Computed values

We ran r²SCAN on TmAl3B4O12 (R32, rhombohedral) (at T = 600 K) and found that its frequency below which heat is carried (50%) is 125 cm-1 and its frequency below which heat is carried (90%) is 374 cm-1.

We ran r²SCAN on Ba2HfZrO6 (barium hafnium zirconium oxide) (Fm-3m, cubic) (at T = 600 K) and found that its frequency below which heat is carried (50%) is 125 cm-1 and its frequency below which heat is carried (90%) is 310 cm-1.

When BaLaSi4N7 (P63mc) (at 600 K) is calculated with r²SCAN, the frequency below which heat is carried (50%) is 63 cm-1 and the frequency below which heat is carried (90%) is 461 cm-1.

When MnCr2O8 (manganese chromium oxide) (P-3, trigonal) (at T = 300 K) is calculated with r2SCAN+U+rVV10, the frequency below which heat is carried (50%) is 60 cm-1 and the frequency below which heat is carried (90%) is 210 cm-1.

We ran r2SCAN+rVV10 on Cd4TeSe2S (I-42m, tetragonal) (at T = 300 K) and found that its frequency below which heat is carried (50%) is 23 cm-1 and its frequency below which heat is carried (90%) is 59 cm-1.

When Sr3TeO6 (P21/c, monoclinic) (at T = 600 K) is calculated with r²SCAN, the frequency below which heat is carried (50%) is 50 cm-1 and the frequency below which heat is carried (90%) is 179 cm-1.